Computed values

Compound & Symmetry & Functional & Remark & Total spin moment per formula unit [μB] \\
\hline
Co3Cr4O6F6 & I-43m & r2SCAN & another spin order may be lower & 20.98 \\
LaFeH7 & R3m & r2SCAN & - & 0.00 \\
ZrMnAl & P6$_3$/mmc & r2SCAN & - & 0.00 \\
LaYAgZn & P4mm & r2SCAN & - & 0.18 \\
Y$_5$Zn$_2$Sb & I4/mcm & r2SCAN & - & 0.00 \\
HfGe$_2$F$_8$ & C2/m & r²SCAN+rVV10 & - & 0.00 \\
Cu3PS4 & Pmn21 & r²SCAN+D3 & - & 0.00 \\
RuAs$_4$ & P$\bar{1}$ & r²SCAN+rVV10 & - & 0.00 \\
Tb$_2$Pd$_2$In & P4/mbm & PBEsol & other calculations of this phase find no net moment & 11.87 \\
CsAgS & Cmcm & PBE & - & 0.00 \\
CrTe$_2$ & Pnnm & v2-sregTM & not the ground state & 0.00 \\
TaVO$_4$ & I4$_1$md & r²SCAN+U & - & 2.00 \\
CaAg$_2$NpS$_4$ & I$\bar{4}$m2 & r2SCAN & - & 3.00 \\
Mn$_2$Rh$_4$PbGe & P4/nmm & r2SCAN & - & 8.95 \\
FeZn & P4/mmm & PBEsol & - & 2.25 \\
Ge$_2$Te$_3$ & P$\bar{3}$1m & r2SCAN & - & 0.00 \\
CaMg14Ti & Pm & r2SCAN & - & 0.00 \\
RhO(OH) & Pmn2$_1$ & PBE & - & 0.00 \\
half-Heusler NbRuSb & - & r²SCAN+rVV10 & - & 0.00 \\
Fe$_3$PtC & Pm$\bar{3}$m & r2SCAN & - & 8.74 \\
LiTlPuCl5 & C2/c & r²SCAN+U & - & 5.00 \\
Lu$_3$AlO & Pm$\bar{3}$m & PBE & - & 0.00 \\
NaTa14Nb4S4 & P4/mmm & r2SCAN & - & 0.00 \\
LiBaAs & P-6m2 & r²SCAN+rVV10 & - & 0.00 \\